AlOsO₄ in No. 109 | r²SCAN | unit cell volume (24 atoms) 237.4 Å³
Ti2MoPd in P4/mmm | MACE-MPA-0 (machine-learned potential) | unit cell volume (4 atoms) 63.46 Å³ | volume per atom 15.86 Å³
Ga6P2AsSb3 in P3m1 | vdW-DF-C09 | unit cell volume 304.5 Å³ | number of atoms in the cell 12
NbAgSi₂ in No. 129 | GGA-PBEsol | unit cell volume 122.0 Å³ | number of formula units Z 2
MgCd2ZnO4 in P3m1 | GGA-PBE | unit cell volume 115.9 Å³ | number of atoms in the cell 8 | volume per atom 14.49 Å³
CdHgTe2 in P3m1 | DFT-LDA | unit cell volume 135.1 Å³ | number of formula units Z 1
Na₃YbTa₄O₁₂ in No. 6 | r²SCAN | unit cell volume 236.6 Å³ | number of atoms in the cell 20
SrRuB in No. 129 | vdW-DF3-opt2 | unit cell volume 139.7 Å³ | number of atoms in the cell 6
BiPd₂Te₃ in No. 164 | r2SCAN+rVV10 | unit cell volume (12 atoms) 301.3 Å³
CoNi₂Ir₅ in No. 115 | r²SCAN | unit cell volume (8 atoms) 104.0 Å³
Au₆Cu in No. 139 | PET-OMat-S (machine-learned potential) (remark: doubtful: the cells may differ in a second way, such as a distortion that only some of them made, so their differences needn't come from the stated change) | unit cell volume (Z = 2) 239.0 Å³ | volume per atom 17.07 Å³
LaY₂In in No. 25 | DFT-LDA | unit cell volume (Z = 1) 111.6 Å³
BaHfTi₂O₇ in No. 74 | GGA-PBEsol | unit cell volume (44 atoms) 533.8 Å³
IrCoSi2 in P4/mmm | PET-OMat-S (machine-learned potential) (remark: doubtful: it relaxed to a cell whose proportions differ from the given one's by over 8%) | unit cell volume 48.47 Å³ | number of formula units Z 1
W₃Ta in No. 166 | EAM (force field) | unit cell volume (hexagonal axes) 195.3 Å³ | number of formula units Z 3
Cu₃CdSn₂O₆ in No. 99 | r2SCAN+rVV10 | unit cell volume 152.3 Å³ | number of atoms in the cell 12 | volume per atom 12.69 Å³
marcasite-type RuAs₂ | r2SCAN+D4 | unit cell volume (Z = 2) 100.2 Å³
Ge₂W in No. 139 | HSE | unit cell volume 89.62 Å³ | number of formula units Z 2
Ba₂Pd₂Pb in No. 15 | r²SCAN | unit cell volume (Z = 4) 576.0 Å³ | volume per atom 28.80 Å³
SnGeSe₂ in No. 11 | r2SCAN+rVV10 | unit cell volume 204.1 Å³ | number of atoms in the cell 8 | volume per atom 25.51 Å³
beta-Rh₂As | r²SCAN | unit cell volume 172.1 Å³ | number of formula units Z 4 | volume per atom 14.34 Å³
NaLiCa₂Cl₆ in No. 146 | r²SCAN | unit cell volume (hexagonal axes) 743.4 Å³ | number of formula units Z 3
AgHgInS₃ in No. 20 | r2SCAN+rVV10 | unit cell volume 590.2 Å³ | number of formula units Z 4
Co2ZnGa2 in C2/m | r²SCAN | unit cell volume (Z = 2) 137.9 Å³